Simulation summary

Crystal	Space group	Case	Functional	Result
zirconium cobalt antimonide ZrCo2Sb	No. 194	-	PBEsol	DOS within ~0.2 eV of EF 0.890 states/eV per atom; G_Hill 81.10 GPa; Young's modulus E in the Hill approximation 211.5 GPa; elastic constant C11 310.0 GPa; elastic constant C12 146.4 GPa; elastic constant C13 116.0 GPa
SnGe3	R3m	+0.5% biaxial strain in the (0001) plane	r2SCAN	DOS within ~0.2 eV of EF 0.042 states/eV per atom; energy relative to the unstrained structure 0.405 meV per atom; mean in-plane stress (negative in compression) 0.697 GPa